DFT results

1. Ta3Fe3BiSb2 (space group P3m1, #156), (10-11) slab, spin-paired calculation: r2SCAN (remark: may be polar) surface energy 2.06 J/m2
2. tetragonal lead(II) titanate (space group P4mm, #99): r2SCAN density 7.60 g/cm³, energy above competing phases -27 meV/atom, cohesive energy 5.75 eV/atom [experiment: density 7.9 g/cm³ (single crystal)]
3. HfCrZn4 (space group F-43m): r2SCAN bulk modulus 114 GPa
4. CaLaB12 (space group Fm-3m, #225): r2SCAN field gradient Vzz (Ca) 0.00 ×10²¹ V/m², field gradient Vzz (La) 0.00 ×10²¹ V/m², field gradient Vzz (B) -1.12 ×10²¹ V/m², field gradient's asymmetry (B) 0.06, quadrupole coupling size (B) 1.10 MHz, highest NQR line (B) 0.549 MHz
5. BaRuPoO6 (space group P312, #149), Mössbauer signal from 99Ru nuclei: r2SCAN isomer shift against Ru metal (Ru) 0.08 mm/s, quadrupole coupling (Ru) -0.03 mm/s, field gradient Vzz (Ru) -0.41 ×10²¹ V/m², field gradient's asymmetry (Ru) 0.00
6. Pr2CuO4 (praseodymium cuprate) (space group Cmce, #64): r2SCAN+U field gradient Vzz (Cu) -12.8 ×10²¹ V/m², field gradient's asymmetry (Cu) 0.12, quadrupole coupling size (Cu) 68.2 MHz, highest NQR line (Cu) 34.2 MHz
7. Al2Si4O10(O2) (space group P-1, #2): r2SCAN+rVV10 nearest neighbours (O–O) 1.57 Å, nearest neighbours (Si–O) 1.61 Å, nearest neighbours (Al–O) 1.84 Å
8. KAgTcBr6 (space group P-31c, #163): r2SCAN+rVV10 magnetic moment 0.00 μB/atom
9. bixbyite-type dititanium trioxide, u: 7.0, double counting: following, bands: pbesol, kelvin: 600: PBEsol+DMFT at 600 K with U = 7 eV magnetic ions' share of the states at the poorer edge of the gap by DMFT, taken as 0 if there is no gap or a wide band sets it 90 %
10. NbO2 (space group C2/m): r2SCAN+SOC (remark: The undoped crystal's own electrons and holes change the coefficient by 10 μV/K or more up to 10²¹ per cm³ at 300 K, up to 10²¹ at 600 K and up to 10²¹ at 900 K, and the second set's often at heavier doping and lower temperature too. Those values, of which some even have their sign reversed, hang on the overlap, and on giving electrons and holes the same relaxation time. r2SCAN can close a real gap. HSE06 gives these bands a gap of 0.33 eV) undoped Seebeck coefficient (third, 300 K) 24 μV/K, undoped Seebeck coefficient (third, 600 K) 0 μV/K, undoped Seebeck coefficient (third, 900 K) -28 μV/K
11. YLF (lithium yttrium tetrafluoride), point defect Li_Y^{0}, 24-atom cell, μ_i = μ_i(pure element): r2SCAN+D3(BJ) (remark: doubtful: the cell, or its vacuum, may be too small for this result) formation energy 13.91 eV
12. magnesite (magnesium carbonate): RPBE formation energy -1.89 eV/atom [experiment: formation enthalpy -1095.8 kJ/mol (magnesite, 298.15 K)]
13. Rh2Pt8Ag (space group C2/m, #12): r2SCAN nearest neighbours (Rh–Pt) 2.72 Å, nearest neighbours (Pt–Pt) 2.73 Å, nearest neighbours (Pt–Ag) 2.80 Å
14. K2TlNbO4 (space group Fmm2, #42): r2SCAN field gradient Vzz (Nb) 1.57 ×10²¹ V/m², field gradient's asymmetry (Nb) 0.42, quadrupole coupling size (Nb) 12.2 MHz, highest NQR line (Nb) 2.00 MHz
15. Rb5Fe3O6 (space group I-42d): r2SCAN Curie temperature 447 K, mean field temperature 1000 K, Curie Weiss temperature -951 K, magnon bandwidth 162 meV, spin wave stiffness 660 meV Å², exchange stiffness 2.9 pJ/m
16. Ti8ON3 (space group C2/m, #12): r2SCAN reflectance (450 nm) 46 %, reflectance (550 nm) 50 %, reflectance (633 nm) 51 %, reflectance (650 nm) 50 %
17. NbGa2Al (space group I-4m2, #119): r2SCAN unscreened plasma energy of free electrons 2.03 eV, least unscreened plasma energy over polarisations 1.90 eV, lowest plasmon 16.39 eV, sunlight absorbed by an opaque piece 49 %, daylight through a 10 nm film 18 %, width of hyperbolic range 0.00 eV
18. PdTiSe2 (space group C2/m): r2SCAN+SOC valence spin splitting 0.00 meV, valence spin splitting coefficient α 0.00 eV Å, conduction spin splitting 0.00 meV, conduction spin splitting coefficient α 0.00 eV Å
19. Ca4AuSb3 (space group Cc, #9): r2SCAN computed band gap 0.59 eV
20. C13H13ClN2O (space group P-1): r2SCAN+rVV10 energy above hull 169 meV/atom, cohesive energy 4.98 eV/atom, density 1.52 g/cm³
21. MgAl2SnAs4 (space group I-4, #82): r2SCAN density 4.12 g/cm³, energy above competing phases 12 meV/atom, cohesive energy 3.46 eV/atom
22. LaCoSn6 (space group P4/mmm, #123), pressure: 1 GPa: PBEsol volume 25.2 Å³/atom
23. Ba2Ag2F7 (space group C2/m, #12): r2SCAN+SOC spin magnetisation 0.06 T
24. Li6Pt2O7 (space group P-1, #2): r2SCAN electron effective mass 5.10 m_e